Computed values

formula	space group	system	method	remark	result
BaMnP2O7	P-1	-	r2SCAN+U	-	elastic constant (C11) 165 GPa; elastic constant (C12) 46.3 GPa; elastic constant (C13) 45.4 GPa; elastic constant (C22) 64.9 GPa; elastic constant (C23) 29.8 GPa; elastic constant (C33) 132 GPa
Ca3TeO4Br2	Amm2	-	r2SCAN shifted to the HSE06 gap	-	refractive index at long wavelengths 1.89; electronic permittivity 3.56; refractive index at 589 nm 1.92; birefringence at long wavelengths 0.109; birefringence at 589 nm 0.117; Abbe number 34
SnTi2Sc	Cmcm	-	r2SCAN	-	field gradient Vzz (Sc) -0.87 ×10²¹ V/m²; field gradient's asymmetry (Sc) 0.00; quadrupole coupling size (Sc) 4.63 MHz; highest NQR line (Sc) 0.993 MHz; field gradient Vzz (Sn) 0.90 ×10²¹ V/m²; field gradient's asymmetry (Sn) 0.76
IrNiAs6	C2/m	-	r2SCAN	-	mean Bader charge (Ni) 0.13 e; mean Bader charge (Ir) -0.28 e; mean Bader charge (As) 0.02 e
MoVSr2O6	Cmme	-	r2SCAN+U	has imaginary modes; without LO-TO splitting	highest zone-center phonon 730 cm⁻¹
amorphous InGaZnO4	-	thallium substitutional on indium (Tl_In)	HSE06	this method missed its lab check; a learned potential made the glass; often inside a band	standard deviation over sites of the vertical level above valence band (charge -1 to -2) 0.33 eV
MgCa2TeO6	P21/c	-	HSE06	-	electronic permittivity 3.32; refractive index 1.82; birefringence 0.013; reflectance below the gap 0.085; electronic polarisability 12.2 Å³ per formula unit
Pt8Sr2P	Amm2	-	r2SCAN	-	colour CIELAB (L*) 82; colour CIELAB (a*) 0.00; colour CIELAB (b*) 5; colour CIELAB (C*) 5
TiGe2O6	P-31m	-	r2SCAN	-	formation energy -2.30 eV per atom
Al2Mg2Se5	P-3m1	manganese substituting for magnesium	r2SCAN+rVV10 with HSE06 band edges	-	transition level above valence band (+2/+1) 0.21 eV; transition level below conduction band (+2/+1) 1.92 eV; transition level above valence band (+1/0) 0.56 eV; transition level below conduction band (+1/0) 1.57 eV
V2Mo2O11	R-3m	-	r2SCAN+U	not an altermagnet	spin polarisation of a current along its best direction 0.00 %; largest altermagnetic splitting 0.00 eV; mean altermagnetic splitting 0.000 eV
LiO2Cl	Cmcm	-	evGW0@r2SCAN	-	calculated smallest direct gap 7.809 eV